Computed values

With r2SCAN meta-GGA, we obtain for Lu3InAl4O12 [R3] a conventional cell volume (hexagonal axes, 60 atoms) of 603.7 Å³ and a volume per atom of 10.06 Å³.
With EAM (force field), we obtain for Ta5MoPt2 [P-4m2] a conventional cell volume (8 atoms) of 141.4 Å³ and a volume per atom of 17.67 Å³.
Calculations on Ta5W3 [Im-3m] with EAM (force field) yield a conventional cell volume of 272.8 Å³, a number of atoms in the cell of 16 and a volume per atom of 17.05 Å³.
Calculations on ZrTe7Se8O32 [P1] with r²SCANh yield a conventional cell volume of 740.6 Å³ and a number of formula units Z of 1.
Calculations on SnZnO2 [P3m1] with DFT (PBEsol) yield a conventional cell volume (Z = 1) of 60.53 Å³.
Calculations on Sr2PtCoSi2 [P-4m2] with HSE06 hybrid DFT yield a conventional cell volume (6 atoms) of 140.6 Å³.
Calculations on 1T-NiTe2 with DFT-LDA yield a conventional cell volume of 63.81 Å³ and a number of formula units Z of 1.
With r2SCAN meta-GGA, we obtain for Fe10ZnAl5 [I422] a conventional cell volume of 405.4 Å³ and a number of atoms in the cell of 32.
Calculations on WMo(PO4)2 [Cm] with r2SCAN meta-GGA yield a conventional cell volume (24 atoms) of 264.7 Å³.
Calculations on Ga3Al2N4P [Cm] with r2SCAN meta-GGA yield a conventional cell volume (Z = 2) of 247.9 Å³ and a volume per atom of 12.39 Å³.
With r2SCAN meta-GGA, we obtain for Ca2OSe [Pmmn] a conventional cell volume (Z = 2) of 163.7 Å³.
With r2SCAN meta-GGA, we obtain for TiPt3Si6 [P3m1] a conventional cell volume (Z = 1) of 161.1 Å³.
With PET-OMAD-S (machine-learned potential), we obtain for SrIr2Si2 [I4/mmm] a conventional cell volume (Z = 2) of 174.8 Å³.
With HSE06 hybrid DFT, we obtain for Hf4Ir3Au [Pm] a conventional cell volume of 146.1 Å³ and a number of atoms in the cell of 8.
With HSE06 hybrid DFT, we obtain for ZrPd3B [Pm-3m] a conventional cell volume of 74.73 Å³ and a number of formula units Z of 1.
With DFT (PBEsol), we obtain for Al4Ni3Ag [P-4m2] a conventional cell volume (8 atoms) of 105.4 Å³.